Computed values

Compound	Symmetry	Theory	Remark	Result
rock-salt SnP	Fm-3m	r2SCAN meta-GGA	-	magnetic moment 0.00 μB/formula unit
Th2CoAl3	R-3m	r2SCAN meta-GGA	-	magnetic moment 0.00 μB/formula unit
cubic CsPbF3	Pm-3m	rev-vdW-DF2	-	total spin moment 0.00 μB/formula unit
hexagonal MoCo3	P-6m2	PBEsol+SOC	other calculations of this phase find no net moment	magnetic moment per formula unit 3.77 μB
Ta2NiAs	P21/m	r2SCAN+rVV10	-	net moment 0.00 μB/formula unit
skutterudite LaRu4P12	-	HSEsol	-	magnetic moment 0.00 μB/formula unit
orthorhombic Sr2Fe2O5	Cmmm	r2SCAN+U	-	total spin moment 0.00 μB per formula unit
tetragonal La2PdPtGe6	P4mm	r2SCAN meta-GGA	-	M_tot 0.00 μB per formula unit
cubic CsAu	F-43m	r2SCAN meta-GGA	-	total magnetic moment 0.00 μB/formula unit
monoclinic PtSi15B8P8	C2	r2SCAN meta-GGA	-	total magnetic moment 0.00 μB/formula unit
tetragonal RaBaZnN2	P4/nmm	r2SCAN+rVV10	-	total spin moment per formula unit 0.00 μB
rhombohedral Na8ZrO6	R-3	r2SCAN meta-GGA	-	total spin moment 0.00 μB per formula unit
rhombohedral PdNi3F8	R-3	r2SCAN meta-GGA	another spin order may be lower	M_tot 4.01 μB per formula unit
monoclinic In5Se2S4	C2/m	DFT (PBEsol)	-	magnetic moment 0.00 μB per formula unit
TlAsS2	R-3m	r2SCAN+rVV10	-	net moment 0.00 μB/formula unit
orthorhombic Ga2IrO6	Pnnm	r2SCAN meta-GGA	-	M_tot 0.00 μB per formula unit